DFT results

crystal & space group & functional & DOS at the Fermi level [per eV per atom] \\
\hline
Nb2Pd8In & C2/m & r2SCAN & 0.56 \\
Ba4ZnNb3O12 & Im-3m & r2SCAN & 0.25 \\
Ba2Mg4AlGe3 & P-4m2 & r2SCAN & 0.34 \\
ordered CaIn0.75Ga0.25 & P4/mmm & r2SCAN & 0.41 \\
Mg2PdSn2 & C2/m & r2SCAN & 0.33 \\
Cr3RhN & Pm-3m & r2SCAN & 0.74 \\
Pd5Te2 & C2/m & r2SCAN & 0.53 \\
Ag5V12O32 & Cm & r²SCAN+U & 0.058 \\
HfTiCuAu & P4mm & r2SCAN & 0.54 \\
La4Pd2N & C2/m & r2SCAN & 0.68 \\
Mg4Au2Ga3 & P-1 & r2SCAN & 0.28 \\
Zr3CTe3 & P2_1/m & r2SCAN & 0.27 \\